Computed values

Calculations on Ta2MoVC4 (space group Pmm2) with PBEsol+DMFT yield an electronic specific-heat coefficient γ of 15.704 mJ/(mol K²).